Calculated properties

At the DFT-r2SCAN level, HfMn$_6$Ge$_6$ (space group No. 191) shows a cell volume V (13 atoms) of 182.5 Å³. According to DFT-r2SCAN, Ag$_3$Si$_2$ (space group No. 166) has a cell volume V (hexagonal axes) of 245.5 Å³ and a number of formula units Z of 3. At the HISS level, ScCoC$_2$ (space group No. 129) shows a cell volume V (8 atoms) of 78.12 Å³. At the DFT (LDA) level, ZrSnHf$_2$Si$_2$O$_{12}$ (space group No. 5) shows a cell volume V (36 atoms) of 716.4 Å³. At the rev-vdW-DF2 level, CsCl-type TlBr (space group Pm-3m) shows a cell volume V of 62.59 Å³ and a number of formula units Z of 1. According to PET-OMat-S (machine-learned potential), KCd$_2$GaSe$_4$ (space group No. 82) has a cell volume V (16 atoms) of 500.5 Å³ and a volume per atom of 31.28 Å³. According to DFT (LDA), RuAuP (space group No. 216) has a cell volume V of 178.4 Å³ and a number of formula units Z of 4. According to AM05, MgCdZnHgTe$_4$ (space group No. 25) has a cell volume V of 263.1 Å³, a number of formula units Z of 1 and a volume per atom of 32.88 Å³.